DFT results

compound  symmetry  system  method  static dielectric constant ε0
YNbRh2Sb2  Pmn21  -  r²SCAN  23.2
Ge2Al3GaO8  P1  -  GGA-PBEsol  9.0
Ca4Se3Te  I4/mmm  -  r²SCAN  12.1
BaSeBr  Immm  -4.5% uniaxial strain along [010], other dimensions held  r²SCAN  6.8